Calculated properties

[MS2] GeTiO3 in Amm2: formation energy from the elements = -2.3 eV atom⁻¹
[mBEEF] cubic LaYRu4 in F-43m, #216 (remark: doubtful: it includes the strain energy of another functional's geometry): formation energy from the elements = -0.2 eV atom⁻¹
[DFT-r2SCAN] Sc6InGa5 in Immm: formation energy from the elements = -0.6 eV atom⁻¹
[r2SCAN+rVV10] cubic Ag8B3C in Pm-3m, #221 (remark: doubtful: it includes the strain energy of another functional's geometry): formation energy from the elements = 1.0 eV atom⁻¹
[DFT-HSE06] orthorhombic Al2VO4 in Pmmn, #59: formation energy from the elements = -2.9 eV atom⁻¹
[DFT-r2SCAN] thiospinel CuTi2S4 in Fd-3m: formation energy from the elements = -1.4 eV atom⁻¹
[DFT-r2SCAN] Pt8Al in Cmmm: formation energy from the elements = -0.3 eV atom⁻¹
[PET-OMat-S (machine-learned potential)] cubic Ru5Ni3 in Im-3m, #229: formation energy from the elements = 0.4 eV atom⁻¹
[r2SCAN+rVV10] tetragonal SrPt2Bi4 in P4_2/mnm, #136: formation energy from the elements = -0.4 eV atom⁻¹
[r2SCAN+U] Ba6HgMn4O15 in R32: formation energy from the elements = -2.5 eV atom⁻¹
[r2SCAN+rVV10] Pb0.25Cd0.75Se in P6_3mc, #186, random substitutional alloy (remark: The cell didn't keep the structure that is given, since its atoms moved up to 1.0 Å from their sites, so its values are those of a distorted form): formation energy from the elements = -0.6 eV atom⁻¹
[DFT-r2SCAN] orthorhombic Pd3PtIn2 in Cmmm, #65: formation energy from the elements = -0.5 eV atom⁻¹
[DFT-r2SCAN] tetragonal CoAl4 in I4/mmm, #139: formation energy from the elements = -0.2 eV atom⁻¹; vs measured: CoAl4 (γ): formation enthalpy = -161 kJ/mol, or -0.334 eV/atom
[DFT-r2SCAN] trigonal PbYIO6 in P-31c, #163: formation energy from the elements = -1.6 eV atom⁻¹
[r2SCAN+U] orthorhombic NiP2TeO9 in Pnma, #62: formation energy from the elements = -1.8 eV atom⁻¹
[DFT-r2SCAN] Pd3Pt2In2 in C2/m: formation energy from the elements = -0.5 eV atom⁻¹